PET-OMAD-S+D3(BJ) (machine-learned potential) predicts that H2GaCl5 (P1) has a bulk modulus of 7 GPa.
r2SCAN+rVV10 gives HgAuUTe3 (Cmcm) a volume of 29.0 Å³ per atom.
r2SCAN meta-GGA predicts that MgSi5 (P-3m1) has a magnetic moment per atom of 0.00 μB/atom.
r2SCAN meta-GGA gives Zn4Au2Pd (Cmmm) an unscreened Drude plasma frequency ħω_p of 7.03 eV, a lowest principal unscreened plasma frequency of 6.76 eV, a −ε′/ε″ (633 nm) of 1.9, an absorptance averaged over the solar spectrum in the opaque limit of 22 %, a visible light transmission (VLT) through a 10 nm film of 40 % and a hyperbolic bandwidth of 0.00 eV.
r2SCAN + SOC gives Ag6SiO8S (I41/amd) (remark: The undoped crystal's own electrons and holes change the coefficient by 10 μV/K or more up to 10¹⁹ per cm³ at 300 K, up to 10²⁰ at 600 K and up to 10²⁰ at 900 K, and the second set's often at heavier doping and lower temperature too. Those values, of which some even have their sign reversed, hang on the gap, and on giving electrons and holes the same relaxation time. r2SCAN usually makes a gap too narrow. HSE06 gives these bands a gap of 0.90 eV) a Seebeck coefficient S of the undoped material at 300 K of -84 uV/K, a Seebeck coefficient S of the undoped material at 600 K of -75 uV/K and a Seebeck coefficient S of the undoped material at 900 K of -92 uV/K.
r2SCAN meta-GGA gives a (210)-oriented alpha-dicobalt silicide surface a work function φ of 4.81 eV.
HSE06 hybrid DFT predicts that Ca2CuRhO6 (P21/c) has a theoretical bandgap E_g for a single spin orientation of 3.88 eV.
HSE06 hybrid DFT predicts that CaHfB2O6 (R-3) has a theoretical VBM–CBM gap of 6.99 eV.
r2SCAN with HSE06 band edges predicts that N incorporated on the O sublattice (NO) in W8Sn5O22 (P63/m) (12i site at (0.13, 0.72, 0.0)) (remark: further charges may be stable) has a transition level (1−/3+) below E_c of 2.03 eV.
r2SCAN meta-GGA gives Al6AuLa2Ge4 (R-3m) an E_f of -0.55 eV atom⁻¹.
r2SCAN meta-GGA predicts that Ga3Cu2Sr (P6/mmm) has a CIE L* of 82, a CIELAB red-green coordinate a* of 4, a yellowness (b*) of 3 and a CIELAB chroma of 5.
r2SCAN+rVV10 with HSE06 band edges predicts that SiO2 (110) [I-42d]/cubic Lu2Ti2O7 (100), lattice match 3 has a valence band lineup (SiO2 measured from Lu2Ti2O7) of -1.53 eV and a conduction band lineup (SiO2 measured from Lu2Ti2O7) of 2.02 eV.
r2SCAN with HSE06 band edges predicts that Na incorporated on the Li sublattice (NaLi) in lithium carbodiimide (Li2CN2) (I4/mmm) (under the most favorable growth conditions for the defect) has an energy of defect formation with the Fermi level at the gap centre of 0.52 eV.
r2SCAN meta-GGA predicts that InAuRhMg (P4mm) has an interband contribution to ε_2 at 0.5 eV of 70, an interband contribution to ε_2 at 0.75 eV of 59, an interband contribution to ε_2 at 1 eV of 34, an interband contribution to ε_2 at 1.25 eV of 22, an interband contribution to ε_2 at 1.5 eV of 18 and an interband contribution to ε_2 at 2 eV of 10.
r2SCAN+rVV10 predicts that Y2As (Pnma) has a plasma frequency ω_p of 2.21 eV, a r.m.s. Fermi speed of 3.02 ×10⁵ m/s, a product of resistivity and mean free path of 31.1 ×10⁻¹⁶ Ω m², a minimum plasma energy ħω_p of 2.19 eV, a ħω_p (max) of 2.23 eV and a ρ × λ (best axis) of 29.2 ×10⁻¹⁶ Ω m².
r2SCAN+U gives V10SrO15 (Cmce) a magnetic moment per atom of 0.00 μB/atom.